According to DFT-r2SCAN, Sc4IrAu2Zn [R-3m] has a unit cell volume (hexagonal axes) of 444.0 Å³ and a number of atoms in the cell of 24.
At the DFT-PBEsol level, LaCoGa3 [I4mm] shows a unit cell volume of 182.7 Å³, a number of atoms in the cell of 10 and a volume per atom of 18.27 Å³.